DFT results

According to r2SCAN, LiCoO2 (Pmmn) has a cell volume V of 63.84 Å³ and a number of formula units Z of 2.
According to HSE06+D3, Ca5Al2Sb6 (Pbam) has a cell volume V of 712.9 Å³ and a number of atoms in the cell of 26.